Computed values

B19 TiPt (space group Pmma, orthorhombic)
functional: BEEF-vdW
unit cell volume (Z = 2): 63.28 Å³

Ge2Sc2Te5 (space group Cm)
functional: DFT (PBE)
unit cell volume (Z = 2): 531.1 Å³

orthorhombic SrNi4Si (space group Pnma, orthorhombic)
functional: DFT (r2SCAN)
unit cell volume (Z = 4): 356.4 Å³

cubic KLaFeTaO6 (space group F-43m, cubic)
functional: DFT (PBE)
remark: doubtful
unit cell volume: 480.3 Å³
number of formula units Z: 4

triclinic RbKNa2Bi2Si2O7(CO3)2 (space group P-1, triclinic)
functional: r²SCAN+rVV10
unit cell volume (Z = 2): 635.3 Å³
volume per atom: 13.81 Å³

La2NF (space group I41/amd)
functional: DFT (r2SCAN)
unit cell volume (16 atoms): 290.1 Å³

rock-salt HfN (space group Fm-3m)
functional: DFT (r2SCAN)
unit cell volume (8 atoms): 92.96 Å³
volume per atom: 11.62 Å³

monoclinic GaAlN2 (space group Cm, monoclinic)
functional: MACE-MPA-0+D3(BJ) (machine-learned potential)
unit cell volume: 262.4 Å³
number of formula units Z: 6